At the r²SCAN+U level, BaFe(AsO4)2 (C2/m) shows a main component V$_{zz}$ of the EFG tensor at As of -5.88 ×10²¹ V/m², an As quadrupolar asymmetry parameter η$_{Q}$ of 0.95, an As quadrupolar coupling magnitude of 44.2 MHz and a max. NQR freq. (As) of 25.2 MHz.